Formula  Symmetry  Functional  Result
InAlAsBi  P3m1  r2SCAN meta-GGA  unit-cell volume (4 atoms) 120.1 Å³
CuN2I2  C2/m  r2SCAN meta-GGA  unit cell volume 616.4 Å³; number of formula units Z 4